Computed values

Sr3FeO6 in P21/c by r²SCAN -> ΔH<sub>f</sub> -2.3 eV/atom
Sb<sub>24</sub>Te<sub>76</sub> glass (at.%) by r2SCAN+rVV10 (remark: a learned potential made the glass) -> mass density (ρ) 5.880 g cm⁻³, elastic modulus (E) 20.407 GPa, formation energy 0.050 eV/atom
H1 S1 Se1 Ta1 in R3m, no. 160 by r2SCAN+rVV10 -> layer exfoliation energy 21.3 meV Å⁻², exfoliation energy E<sub>exf</sub> 53 meV/atom, E<sub>exf</sub> (lower-energy stacking) 21.9 meV Å⁻², electrostatic potential step across the monolayer 0.53 eV
Li1 O4 V2 in R-3m, no. 166 by r2SCAN+U -> volume dependence of the magnetic moment, ∂ln m/∂ln V 0.23, bulk modulus (K) 144 GPa
Sc4PdGa3 in P4/mmm by r²SCAN -> lightness (L*) 79, redness (a*) -1, b* 3, C* 3
B3 H12 N1 in Cmcm, no. 63 by r2SCAN+rVV10 -> theoretical bandgap energy 5.9 eV
Nd<sub>2</sub>NiMnO<sub>6</sub> double perovskite by r2SCAN+U and HSE06 -> high-frequency dielectric constant 5.59, ionic dielectric constant 12.3, refractive index 2.36, optical anisotropy Δn 0.032, reflectance in the transparent region below the gap 0.164, optical polarizability 16.5 Å³ per formula unit
Mo1 Pb1 Sn1 in Ima2, no. 46 by r²SCAN -> volume 22 Å^3/atom